Computed values

GGA-PBEsol predicts that hexagonal LaSeF [P-6m2, #187] has a S_298.15 of 99.63 J/(mol K).
r²SCAN predicts that hexagonal AlRh3Zr2 [P63/mmc, #194] has a ΔE_hull of 85 meV per atom, a cohesive energy Ec of 6.12 eV atom⁻¹, a total DOS at the Fermi energy of 0.66 per eV per atom, a γ_bare of 9.30 mJ/(mol K²) and a calculated density of 8.80 g/cc.